First-principles data

HSE06 hybrid DFT gives O vacancy in Na14Cd2O9 [P-3] (site 1a at 0 0 0) (remark: further charges may be stable) a (+1/+2) CTL above the VBM of 1.50 eV, a (+1/+2) CTL below the CBM of 1.39 eV, a (0/+1) CTL above the VBM of 2.49 eV and a donor ionization energy (0/+1) of 0.39 eV.
DD-RSH-CAM gives Sn on In's site in CaIn2S4 [Cccm] (remark: further charges may be stable) a (−1/+1) CTL above the VBM of 2.64 eV and a (−1/+1) CTL below the CBM of 0.95 eV.
r²SCAN+rVV10 with HSE06 band edges predicts that nitrogen substituting for selenium in ordered GeTe0.25Se0.75 [R3m] has an acceptor ionization energy (−1/0) of 0.00 eV and a (−1/0) CTL below the CBM of 0.36 eV.
r²SCAN with HSE06 band edges predicts that the oxygen self-interstitial in Nb3Sc11O24 [P1] has a (+1/+2) CTL above the VBM of 0.47 eV, a (+1/+2) CTL below the CBM of 4.33 eV, a (0/+1) CTL above the VBM of 1.19 eV, a donor ionization energy (0/+1) of 3.61 eV, a (−2/0) CTL above the VBM of 1.70 eV and a (−2/0) CTL below the CBM of 3.10 eV.